DFT results

At the r2SCAN meta-GGA level, Sc2PtAl3 (P63/mmc) shows a states at the Fermi level of 0.62 per eV per atom.
According to r2SCAN meta-GGA, CaLa2Mg6 (P6/mmm) has a states at the Fermi level of 0.73 per eV per atom.
At the r2SCAN+rVV10 level, BiSb2Te3 (P-3m1) shows a states at the Fermi level of 0.021 per eV per atom.
At the r2SCAN meta-GGA level, Ti2WB6 (P6/mmm) shows a states at the Fermi level of 0.27 per eV per atom.
At the r2SCAN meta-GGA level, PuPd2Au4 (I4/mmm) shows a states at the Fermi level of 0.67 per eV per atom.
According to r2SCAN meta-GGA, CeCo2Al8 (Pbam) has a states at the Fermi level of 0.39 per eV per atom.
According to r2SCAN meta-GGA, Hf2Ti4Sn3N3 (C2/c) has a states at the Fermi level of 0.58 per eV per atom.
At the r2SCAN meta-GGA level, Ba2MgPd4Sn3 (P-4m2) shows a states at the Fermi level of 0.60 per eV per atom.
According to r2SCAN meta-GGA, La2MgCo5B2 (P4/mbm) has a states at the Fermi level of 0.29 per eV per atom.
At the r2SCAN meta-GGA level, La2AuAl6Ge4 (R-3m) shows a states at the Fermi level of 0.25 per eV per atom.
According to r2SCAN+rVV10, Mg2InSb2 (P-3m1) has a states at the Fermi level of 0.32 per eV per atom.
At the r2SCAN meta-GGA level, V3CAs (Cmcm) shows a states at the Fermi level of 0.66 per eV per atom.